Computed values

We ran r2SCAN+rVV10 on the (001) surface of As$_2$O$_3$ (diarsenic trioxide) (space group P2$_1$) (As termination above O, AsO and O) and found that its azimuthally averaged mean surface stress (tensile > 0) is 0.0 N/m.